Simulation summary

r2SCAN meta-GGA predicts that Ga₂Pd₉Sr [I4₁/amd] has a conventional cell volume (Z = 4) of 800.2 Å³.
r2SCAN meta-GGA predicts that W₅V₄ [I4/mmm] has a volume of the conventional unit cell (Z = 2) of 264.5 Å³.
PET-OMAD-S (machine-learned potential) predicts that Ti2As [I4/mmm] has a conventional cell volume (12 atoms) of 186.6 Å³.
GGA-PBEsol predicts that PbGeTeO₆ [P6̄c2] has a unit cell volume (18 atoms) of 247.4 Å³.
PET-MAD-S 1.6+D3(BJ) (machine-learned potential) predicts that half-Heusler HfPdSn [F-43m] has a unit cell volume (12 atoms) of 248.6 Å³.
GGA-PBEsol gives TiCdCu₂SeS₃ [P1] a volume of the conventional unit cell of 162.5 Å³, a number of formula units Z of 1 and a volume per atom of 20.31 Å³.
GGA-PBEsol gives ZrTi3Si4 [P21/m] a unit cell volume of 244.2 Å³ and a number of atoms in the cell of 16.
r2SCAN meta-GGA predicts that LuAl(HF2)3F3 [R3] has a unit cell volume (hexagonal axes, 42 atoms) of 494.8 Å³.
HSE06 hybrid DFT gives C54 Al₂Ru a unit cell volume (Z = 8) of 327.0 Å³.
r2SCAN meta-GGA gives Co₃Sc₂Si [P6₃/mmc] a cell volume V of 166.1 Å³ and a number of atoms in the cell of 12.
GGA-PBEsol predicts that UAsS [P4/nmm] has a cell volume (Z = 2) of 114.5 Å³.
WC gives Ag2TcF6 [P-3m1] a unit cell volume of 114.1 Å³, a number of formula units Z of 1 and a volume per atom of 12.67 Å³.
r2SCAN meta-GGA predicts that InScN₂ [P4/mmm] has a unit cell volume of 48.48 Å³ and a number of formula units Z of 1.
r2SCAN+rVV10 gives Sr₂NaSbO [P4/mmm] a cell volume V (Z = 1) of 121.6 Å³ and a volume per atom of 24.32 Å³.
r2SCAN+U gives CrAlMnO₄ [Imma] a cell volume (Z = 4) of 288.4 Å³.
revTPSS gives linnaeite (tricobalt tetrasulfide) a cell volume V (56 atoms) of 809.8 Å³.
GFN1-xTB (tight binding) gives Sn7Si5 [Pm] a unit cell volume (12 atoms) of 334.0 Å³.
CHGNet 0.3.0 (machine-learned potential) predicts that ZrGeSiO6 [P2] has a volume of the unit cell of 167.9 Å³, a number of atoms in the cell of 9 and a volume per atom of 18.66 Å³.
r2SCAN+rVV10 predicts that Mn2Ga2Se5 [P-3m1] has a volume of the conventional unit cell (9 atoms) of 205.8 Å³.
r2SCAN meta-GGA gives CuAu₂ [I4/mmm] a cell volume V (Z = 2) of 93.39 Å³ and a volume per atom of 15.56 Å³.
r2SCAN meta-GGA predicts that Ag₃GeO₄ [P4̄3n] has a unit cell volume of 219.0 Å³ and a number of atoms in the cell of 16.
MACE-MPA-0 (machine-learned potential) predicts that ruthenium(IV) oxide (RuO₂) [I4₁/amd] has a conventional cell volume (12 atoms) of 150.1 Å³.
MACE-MPA-0 (machine-learned potential) predicts that nickel trialuminide (NiAl₃) [I4/mmm] has a volume of the unit cell (8 atoms) of 111.6 Å³.
GGA-PBEsol gives ScTaSiGe [Pmc21] a unit cell volume (8 atoms) of 131.6 Å³ and a volume per atom of 16.46 Å³.